Calculated properties

We ran r2SCAN on monoclinic Ag2Na3SbO6 [C2/m] and found that its net moment per formula unit is 0.00 μB.

We ran r²SCAN+rVV10 on rhombohedral PtCuF6 [R-3] (remark: another spin order may be lower) and found that its magnetic moment is 1.00 μB per formula unit.

When InHfPSe6 [P6322] is calculated with r²SCAN+rVV10, the M_tot per f.u. is 0.00 μB.

We ran r2SCAN on orthorhombic Ga2NiY6 [Immm] and found that its net magnetic moment is 0.00 μB per formula unit.

When tetragonal Li6NI2Br [I4/m] is calculated with r2SCAN, the magnetic moment is 0.00 μB/formula unit.

When trigonal GaNiCo8Nb2 [P3m1] is calculated with TM (remark: another spin order may be lower), the M_tot is 7.13 μB per formula unit.

We ran MGGAC on orthorhombic Cu4FeV [Cmmm] (remark: doubtful) and found that its magnetic moment is 0.00 μB/formula unit.

We ran r2SCAN on orthorhombic TlGeTaO5 [Pna21] and found that its total spin moment is 0.00 μB per formula unit.

We ran PBEsol on tetragonal CrCuBaAs2 [I-4m2] and found that its total spin moment per formula unit is 2.97 μB.

When monoclinic CdRb2O2 [P21/c] is calculated with r2SCAN, the magnetic moment is 0.00 μB/formula unit.

We ran PBE on monoclinic NbMnCa2O6 [P21/c] and found that its M_tot per f.u. is 0.00 μB.

When tetragonal Cu3O4 [I41/amd] is calculated with r2SCAN, the magnetic moment is 3.00 μB per formula unit.

We ran PBE on monoclinic AlKGeO4 [Cc] and found that its M_tot per f.u. is 0.00 μB.

When CoPd7 [Fm-3m] is calculated with HSE12 (remark: doubtful), the magnetic moment is 4.88 μB/formula unit.

When B20 MnSi [P213] is calculated with PW91, the net magnetic moment is 0.94 μB per formula unit.

When monoclinic W18TiO38 [C2] is calculated with r²SCAN+U (remark: the magnetic order is undecided), the M_tot per f.u. is 36.00 μB.

We ran r²SCAN+rVV10 on monoclinic Sn3CaGeTe5 [Cm] and found that its magnetic moment is 0.00 μB per formula unit.

We ran r2SCAN on monoclinic BaCaO4 [P21/c] and found that its M_tot is 0.00 μB per formula unit.

When hexagonal Pb3Zr5Te [P63/mcm] is calculated with PBEsol, the magnetic moment is 0.00 μB/formula unit.

When Ca2Th3BAs3 [P63/mcm] is calculated with r2SCAN, the magnetic moment is 0.00 μB per formula unit.

When tetragonal MgPtO4H2 [P42/m] is calculated with r2SCAN, the total spin moment per formula unit is 0.00 μB.

We ran r²SCANh on monoclinic Ga7InAg8O16 [C2/m] and found that its net magnetic moment is 0.00 μB/formula unit.

When rhombohedral Nb2MnO6 [R3] is calculated with r²SCAN+U, the magnetic moment is 0.00 μB per formula unit.

We ran r2SCAN on hexagonal InWBa3P4 [P6322] and found that its total magnetic moment is 0.00 μB/formula unit.

We ran r2SCAN on tetragonal ZnRhRuSb [P4/nmm] and found that its net moment per formula unit is 0.00 μB.

When rhombohedral PbVO2 [R-3m] is calculated with LDA (remark: another spin order may be lower), the total spin moment is 1.77 μB per formula unit.

We ran r2SCAN on orthorhombic ZrZnSr2O5 [Ima2] and found that its total spin moment is 0.00 μB/formula unit.

We ran r²SCAN+U on monoclinic PuYNa2O4 [P2/m] and found that its net magnetic moment is 0.00 μB/formula unit.

We ran r2SCAN on antiperovskite Ce3AlN [Pm-3m] (remark: the magnetic order is undecided) and found that its magnetic moment is 0.00 μB per formula unit.

We ran r2SCAN on trigonal Al2TiY3O9 [P-3m1] (remark: another spin order may be lower) and found that its total spin moment is 0.71 μB per formula unit.

When cubic Bi4Pt4Gd3La [P-43m] is calculated with PW91+U (remark: another spin order may be lower), the magnetic moment is 21.03 μB per formula unit.

We ran r2SCAN on LiMg2Sn2 [R-3m] and found that its magnetic moment is 0.00 μB/formula unit.